First-principles data

According to r2SCAN, with independent particles, TaW3C4 (tantalum tungsten carbide) in #187 has a film k at 365 nm of 2.17 and a real part of the film's complex refractive index at 365 nm of 4.12.
According to r2SCAN+rVV10, with independent particles, AgNbS2 (silver niobium sulfide) in #194 has a film k at 365 nm of 1.50 and a real part of the film's complex refractive index at 365 nm of 3.44.
According to r2SCAN, with independent particles, ThCo2Sn2 intermetallic in #129 has a film k at 365 nm of 2.31 and a real part of the film's complex refractive index at 365 nm of 2.68.
According to r2SCAN with the gap of HSE06, with independent particles, Gd3ONSe2 in #12 has a film k at 365 nm of 0.21 and a real part of the film's complex refractive index at 365 nm of 3.08.